Task: estimate the r2SCAN+rVV10 with HSE06 band edges result for Li on the Sn site (LiSn) in tin monoxide (Pmn2<sub>1</sub>, orthorhombic) (in the growth that favours it most) (remark: further charges may be stable).
Answer: energy of formation for net charge +1 with the electron chemical potential at the VBM 1.70 eV and energy of formation for net charge -1 with the electron chemical potential at the VBM 1.89 eV

Q: What does r2SCAN + spin-orbit coupling give for HgZnSe2 (Pna21) (remark: The undoped crystal's own electrons and holes change the coefficient by 10 μV/K or more up to 10¹⁸ per cm³ at 600 K and up to 10¹⁹ at 900 K, and the second set's often at heavier doping and lower temperature too. Those values, of which some even have their sign reversed, hang on the gap, and on giving electrons and holes the same relaxation time. r2SCAN usually makes a gap too narrow. HSE06 gives these bands a gap of 0.97 eV)?
A: The undoped conductivity σ along lattice vector c divided by scattering time τ at 600 K is 0.041 ×10¹⁸ per Ω m s and the undoped conductivity σ along lattice vector c divided by scattering time τ at 900 K is 0.31 ×10¹⁸ per Ω m s.

Q: What does r2SCAN+rVV10 give for BiInBa<sub>2</sub>P (P2<sub>1</sub>/m, monoclinic)?
A: The unscreened plasma frequency is 2.02 eV, the v<sub>F</sub>,rms is 3.43 ×10⁵ m/s, the product of electrical resistivity ρ and carrier mean free path λ is 43.3 ×10⁻¹⁶ Ω m², the lowest free-carrier plasma energy is 0.58 eV, the largest principal value of ω<sub>p</sub> is 2.96 eV and the ρ × λ (best axis) is 20.4 ×10⁻¹⁶ Ω m².

Q: What does r2SCAN give for Mn<sub>4</sub>Sr<sub>7</sub>O<sub>12</sub> (P2<sub>1</sub>/c, monoclinic)?
A: The Néel point is 280 K, the molecular-field ordering temperature is 767 K, the Curie–Weiss temperature is -760 K, the total magnon bandwidth W<sub>mag</sub> is 98 meV, the maximum spin wave speed c<sub>max</sub> is 29 km s⁻¹ and the smallest spin wave velocity is 9.0 km s⁻¹.

Task: estimate the r2SCAN result for Y<sub>3</sub>Ge<sub>2</sub> (P4/mbm, tetragonal).
Answer: unscreened free-electron (Drude) plasma energy 2.40 eV, lowest principal unscreened plasma frequency 1.74 eV, lowest plasmon frequency 14.73 eV, solar absorptance α<sub>s</sub> (opaque) 53 %, luminous transmittance of a 10 nm thick film 27 % and spectral width of the hyperbolic regime 0.00 eV

Task: estimate the WC result for Sn<sub>4</sub>Sc<sub>7</sub>Zr (I-42m, tetragonal).
Answer: calculated band gap 0.00 eV

Task: estimate the r2SCAN result for Ni3Ga7 (Im-3m).
Answer: ω<sub>p</sub> 4.9 eV, Fermi-surface rms of the electron group velocity 0.83 ×10⁶ m/s, total density of states at E<sub>F</sub> (spin up + spin down) 0.20 per eV per atom, electron-phonon coupling strength 0.31, electron–phonon transport coupling constant λ<sub>tr</sub> 0.32 and phonon energy at which the cumulative transport electron-phonon coupling reaches half its total 13 meV

Task: estimate the HSE06 result for CaSrGe<sub>2</sub>Se<sub>4</sub> (P2/m, monoclinic) (+1.2% biaxial strain in the (001) plane).
Answer: calculated band gap 1.93 eV

Q: What does r2SCAN give for SnZn<sub>2</sub>Ni<sub>5</sub> (I4/mmm, tetragonal)?
A: The real relative permittivity (n² − k²) at 633 nm is -8.4 and the Im(ε) at 633 nm is 14.

Q: What does r2SCAN+U+rVV10 give for CsRbFe2I8 (C2/m)?
A: The Rb NQCC (absolute value) is 11.4 MHz, the highest nuclear quadrupole resonance frequency of rubidium is 6.26 MHz, the iron electric field gradient (V<sub>zz</sub>) is -1.21 ×10²¹ V/m² and the iron electric field gradient (EFG) asymmetry parameter is 0.76.

Q: What does HSE06 give for a film, in (110) orientation, of InCuTiMg (about 11 Å thick)?
A: The near-Fermi-level density of states (DOS, window half-width ≈ 0.2 eV) is 0.679 states/eV per atom.

Task: estimate the HSEsol result for Lu<sub>2</sub>YLa<sub>3</sub>O<sub>9</sub> (P3m1, trigonal).
Answer: calculated lowest direct band-gap energy E<sub>dir</sub> 5.473 eV

Q: What does r2SCAN+U give for ZnCoO3 (C2/c)?
A: The maximum integrated spin magnetization within an atomic sphere is 0.85 Bohr magnetons.

Q: What does r2SCAN+rVV10 give for Zn<sub>2</sub>Cu<sub>2</sub>Ba<sub>3</sub>As<sub>4</sub> (P-3m1, trigonal)?
A: The real relative permittivity (n² − k²) at 633 nm is 15 and the Im(ε) at 633 nm is 13.

Task: estimate the r2SCAN+rVV10 result for Y6Se5 (C2/m).
Answer: interband ε<sub>2</sub> at 0.5 eV 64, interband ε<sub>2</sub> at 0.75 eV 49, interband ε<sub>2</sub> at 1 eV 41, interband ε<sub>2</sub> at 1.25 eV 25, interband ε<sub>2</sub> at 1.5 eV 17 and interband ε<sub>2</sub> at 2 eV 7.1

Q: What does HSE06+D3 give for silver pyrovanadate (Pbca, orthorhombic)?
A: The calculated smallest direct band-gap energy E<sub>g</sub>,dir is 2.78 eV.

Q: What does r2SCAN give for Ti<sub>2</sub>S (Pnma, orthorhombic)?
A: The density of states at the Fermi energy is 0.63 per eV per atom.

Task: estimate the r2SCAN+rVV10 result for amorphous Si59B31Ti10 oxide (remark: a learned potential made the glass).
Answer: mass density (ρ) 2.117 g/cm3, Young's modulus 43.963 GPa, average cation coordination number 3.722, average nearest-neighbor bond length 1.580 Å and ΔE<sub>form</sub> -2.862 eV atom⁻¹

Task: estimate the HSE06 result for a Li interstitial defect (Li<sub>i</sub>) in Ba<sub>2</sub>Ge (Pnma, orthorhombic).
Answer: ε(+1/0) − E<sub>v</sub> 0.31 eV and E<sub>c</sub> − ε(+1/0) 0.00 eV

Task: estimate the r2SCAN+rVV10 result for CsNiThSe3 (P-1).
Answer: energy separation to the next valence band of the same spin 0.04 eV

Q: What does r2SCAN+U give for CoAlIrO6 (P-31c)?
A: The Co-site μ<sub>spin</sub> magnitude (incl. SOC) is 2.62 Bohr magnetons and the Ir-site μ<sub>spin</sub> magnitude (incl. SOC) is 0.53 Bohr magnetons.

Task: estimate the r2SCAN result for Ga<sub>8</sub>Co<sub>4</sub>La (I4/mmm, tetragonal).
Answer: number of 5d electrons per lanthanum atom in filled states 2.5, band center ε_5d − E<sub>F</sub> of occupied La states -3.16 eV, number of 4f electrons per lanthanum atom in filled states 0.2, band center ε_4f − E<sub>F</sub> of occupied La states -1.93 eV, number of 3d electrons per cobalt atom in filled states 7.8 and band center ε_3d − E<sub>F</sub> of occupied Co states -2.47 eV

Task: estimate the r2SCAN result for NbYSe<sub>4</sub> (C2/c, monoclinic) (-1% biaxial strain in the (010) plane).
Answer: energy relative to the unstrained structure 2.100 meV/atom and average in-plane normal stress (+ tensile, − compressive) -1.342 GPa

Task: estimate the HSE06 result for WRb<sub>2</sub>I<sub>2</sub>Cl<sub>4</sub> (I4/mmm, tetragonal).
Answer: max abs(m) in W atomic spheres 1.21 Bohr magnetons

Task: estimate the r2SCAN result for CaZr2IrO8 (Cmmm).
Answer: average spin moment per Ir atom including induced moments 2.65 Bohr magnetons

Task: estimate the SG4 result for Pt<sub>8</sub>Te<sub>7</sub>Se (R3m, rhombohedral).
Answer: near-Fermi-level density of states (DOS, window half-width ≈ 0.4 eV) 0.459 states/eV per atom

Q: What does r2SCAN + spin-orbit coupling give for chalcopyrite ZnSiAs2 (I-42d)?
A: The n<sub>i</sub> at 900 K is 1.4e+16 cm^-3.

Q: What does r2SCAN+rVV10 give for C22H24N4O8 (P-1)?
A: The number of 2p electrons per nitrogen atom in filled states is 3.4 and the occupied N 2p band center relative to the valence band maximum is -6.30 eV.

Task: estimate the BEEF-vdW result for Bi<sub>2</sub>KRbF<sub>8</sub> (C2/m, monoclinic).
Answer: heat of formation -2.72 eV atom⁻¹

Task: estimate the BLYP result for Ag<sub>4</sub>PdY (F-43m, cubic) (on the lattice of CaPdAg4).
Answer: calculated band gap 0.00 eV

Q: What does r2SCAN + spin-orbit coupling give for C<sub>10</sub>H<sub>6</sub>Te<sub>2</sub> (P-1, triclinic)?
A: The spin-orbit-induced spin splitting in the valence band is 0.00 meV, the α (VB spin splitting) is 0.00 eV Å, the SOC-induced conduction-band spin splitting is 0.00 meV and the k-linear conduction-band spin-splitting coefficient is 0.00 eV Å.

Task: estimate the r2SCAN+rVV10 result for Bi<sub>3</sub>ZrSr (Pbcm, orthorhombic).
Answer: number of 4d electrons per zirconium atom in filled states 3.1, band center ε_4d − E<sub>F</sub> of occupied Zr states -1.83 eV, number of 6s electrons per bismuth atom in filled states 1.8, band center ε_6s − E<sub>F</sub> of occupied Bi states -10.66 eV, number of 6p electrons per bismuth atom in filled states 3.7 and band center ε_6p − E<sub>F</sub> of occupied Bi states -2.17 eV